Calculated properties

crystal & space group & method & total magnetic moment per atom [Bohr magnetons per atom] \\
\hline
olivine CoMgSiO$_4$ & - & r²SCAN+U & 0.00 \\
InTaF3 & R-3 & r²SCAN & 0.00 \\
Ru$_5$CrSi$_4$ & P4/mmm, tetragonal & r²SCAN & 0.00 \\
B2 CdCa & Pm-3m, cubic & r²SCAN & 0.00 \\
CoMg & Fd-3m, cubic & r²SCAN & 0.80 \\
NpFr$_3$F$_7$ & Cm, monoclinic & r²SCAN & 0.00 \\
KPuSn2F8 & P-1 & r²SCAN & 0.42 \\
Ti$_4$C$_3$N & R-3m, rhombohedral & r²SCAN & 0.00 \\